Simulation summary

DFT (r2SCAN) run on Nb2Ru3SnGe in R3m finished: volume of the conventional unit cell (hexagonal axes) = 350.7 Å³, number of formula units Z = 3
DFT (r2SCAN) run on rhombohedral KYTe2 in R-3m, No. 166 finished: volume of the unit cell (hexagonal axes) = 428.4 Å³, number of formula units Z = 3